{"formula": "AgRb₂Cs₃Sb₂", "sg": "R-3m, #166", "xc": "evGW@r²SCAN", "theoretical band gap E_g [eV]": 2.18}
{"formula": "Zr3Pd2Zn9", "sg": "Immm", "xc": "r2SCAN", "E_form [eV/atom]": -0.39}
{"formula": "(0001)-oriented Au₅Sr surface", "sg": "P6/mmm, #191", "case": "top layer 3 Au, then SrAu₂", "xc": "r2SCAN", "vacuum work function [eV]": 4.81}
{"formula": "PtSiS", "sg": "Pca2₁, #29", "xc": "PBEsol", "remark": "without LO-TO splitting", "highest phonon wavenumber at q = 0 (without LO–TO splitting) [cm-1]": 442}
{"formula": "Zn₅Au₄Ti", "sg": "P4/mmm, #123", "xc": "r2SCAN", "interband ε_2 at 0.5 eV": 105, "interband ε_2 at 0.75 eV": 60, "interband ε_2 at 1 eV": 42, "interband ε_2 at 1.25 eV": 29, "interband ε_2 at 1.5 eV": 20, "interband ε_2 at 2 eV": 17}
{"formula": "Ca2MgNi2", "sg": "Immm", "case": "(100) surface, 6.2 Å film", "xc": "OFR2", "vacuum work function [eV]": 3.27}
{"formula": "(100)-oriented Fe₂CaSiP surface", "sg": "I4mm, #107", "case": "film 7.7 angstroms in thickness", "xc": "MGGAC", "remark": "doubtful", "vacuum work function [eV]": 3.89}
{"formula": "MoW₄Nb₅", "sg": "P4/mmm, #123", "xc": "r2SCAN", "ratio of absorption cross-section to particle volume for a small sphere suspended in water at wavelengths of 400 to 700 nm [μm²/μm³]": 12, "ratio of absorption cross-section to particle volume for a small sphere suspended in water at wavelengths of 700 to 1350 nm [μm²/μm³]": 4.0}
{"formula": "Ba2YFeO6", "sg": "Fm-3m", "xc": "r²SCAN+U", "remark": "without LO-TO splitting", "highest phonon wavenumber at q = 0 (without LO–TO splitting) [cm-1]": 695}
{"formula": "substitutional Be on the Ga site at the Pt(311)/GaN(10-10) interface", "case": "2.02×10¹⁴ atoms/cm²", "xc": "r2SCAN", "remark": "an idealized interface; this method failed its lab check on Si and Ge", "change in electron barrier height upon doping [eV]": 0.02}
{"formula": "AmCsTe₄", "sg": "P4/nbm, #125", "xc": "r²SCAN+rVV10", "EFG V_zz (Cs) [×10²¹ V/m²]": -6.62, "Cs quadrupolar asymmetry parameter η_Q": 0.05, "magnitude of the Cs quadrupole coupling constant [MHz]": 0.549, "highest Cs NQR frequency [MHz]": 0.118, "EFG V_zz (Te) [×10²¹ V/m²]": 66.3, "Te quadrupolar asymmetry parameter η_Q": 0.46}
{"formula": "La2BiO2", "sg": "Cmce", "case": "temperature: 300, bands: hse06, doping: 20", "xc": "Boltzmann transport at a constant relaxation time (r²SCAN's bands fitted to HSE06's, with spin-orbit coupling)", "p-type Seebeck coefficient S (CRTA, p = 10²⁰ cm⁻³, T = 300 K) [uV/K]": 169, "hole conductivity effective mass m*_c (p = 10²⁰ cm⁻³, T = 300 K) [m_e]": 0.21, "complexity factor N_v*K* at a hole doping level of 10²⁰ cm⁻³ and T = 300 K": 21.1, "maximum p-type power factor at room temperature (τ = 10 fs) [μW/(cm K²)]": 39.2, "best-axis power factor S²σ at optimal hole doping at room temperature for a relaxation time of 10 fs [μW/(cm K²)]": 66.5, "peak σS² along the most favourable axis relative to σS² along the least favourable axis at equal p-type doping (300 K)": 246.8}
{"formula": "K2InVF6", "sg": "P-1", "xc": "r²SCAN+U", "V magnetic moment [Bohr magnetons]": 1.54}
{"formula": "Ru₄WTa₅", "sg": "P4/mmm, #123", "xc": "r2SCAN", "remark": "metallic, and in good metals electrons carry most of the heat", "bulk modulus divided by modulus of rigidity": 3.45, "longitudinal speed of sound [km/s]": 4.84, "transverse wave speed c_T [km/s]": 2.21, "average elastic wave velocity v_m [km/s]": 2.49, "Θ_D [K]": 295, "minimum lattice thermal conductivity [W/mK]": 0.81}
{"formula": "CrTi₂N₃", "sg": "I4/mmm, #139", "xc": "MACE-MPA-0 (machine-learned potential)", "B_0 [GPa]": 245}
{"formula": "Ag6Zn", "sg": "R-3m", "xc": "r2SCAN", "real part of the relative permittivity at 633 nm": -19, "imaginary permittivity ε″ at 633 nm": 1.8}